Task: estimate the GFN1-xTB (tight binding) result for Al1 In1 P2 [P3m1] (at a pressure of 2 GPa) (remark: without LO-TO splitting).
Answer: ω_max(Γ) 390 1/cm